{"formula": "MgPdO2", "sg": "#131", "case": "temperature: 300, grain: 20", "xc": "Boltzmann equation in PET-MAD, on a structure that the potential relaxed and DFT didn't", "coherence (tunnelling) conductivity normalised to total κ_L at 300 K (BTE, MLIP force constants) [%]": 0.53, "fraction of the scattering of heat-carrying phonons arising from four-phonon (4ph) processes at 300 K in a Boltzmann transport calculation with a machine learning interatomic potential (MLIP) [%]": 7.1, "thermal-conductivity-weighted median phonon mean free path at 300 K from the BTE with a machine-learning interatomic potential [nm]": 74.3, "a-axis lattice thermal conductivity at 300 K (BTE, machine-learned potential) [W/m-K]": 60.69, "phononic thermal conductivity κ_ph parallel to the crystallographic b axis at 300 K from the BTE with a machine learning potential (MLP) [W/m-K]": 60.69, "MLIP-based BTE lattice thermal conductivity along c at 300 K [W/m-K]": 27.62}
{"formula": "Cu4TiTeSe3", "sg": "#160", "case": "temperature: 300", "xc": "Boltzmann equation in PET-MAD, on a structure that the potential relaxed and DFT didn't", "coherence (tunnelling) conductivity normalised to total κ_L at 300 K (BTE, MLIP force constants) [%]": 7.30, "fraction of the scattering of heat-carrying phonons arising from four-phonon (4ph) processes at 300 K in a Boltzmann transport calculation with a machine learning interatomic potential (MLIP) [%]": 20.2, "thermal-conductivity-weighted median phonon mean free path at 300 K from the BTE with a machine-learning interatomic potential [nm]": 48.3, "a-axis lattice thermal conductivity at 300 K (BTE, machine-learned potential) [W/m-K]": 1.58, "phononic thermal conductivity κ_ph parallel to the crystallographic b axis at 300 K from the BTE with a machine learning potential (MLP) [W/m-K]": 1.58, "MLIP-based BTE lattice thermal conductivity along c at 300 K [W/m-K]": 1.28}
{"formula": "La3InSe6", "sg": "Cmc21", "case": "temperature: 300", "xc": "Boltzmann equation in PET-MAD, on a structure that the potential relaxed and DFT didn't", "coherence (tunnelling) conductivity normalised to total κ_L at 300 K (BTE, MLIP force constants) [%]": 9.72, "fraction of the scattering of heat-carrying phonons arising from four-phonon (4ph) processes at 300 K in a Boltzmann transport calculation with a machine learning interatomic potential (MLIP) [%]": 5.4, "thermal-conductivity-weighted median phonon mean free path at 300 K from the BTE with a machine-learning interatomic potential [nm]": 46.7, "a-axis lattice thermal conductivity at 300 K (BTE, machine-learned potential) [W/m-K]": 1.73, "phononic thermal conductivity κ_ph parallel to the crystallographic b axis at 300 K from the BTE with a machine learning potential (MLP) [W/m-K]": 1.38, "MLIP-based BTE lattice thermal conductivity along c at 300 K [W/m-K]": 1.85}